Computed values

glassy SiSrTaOxNy (Si:Sr:Ta = 71:19:10, O:N = 67:33)
functional: DFT-r2SCAN
remark: a learned potential made the glass
formation energy E_f: -2.307 eV per atom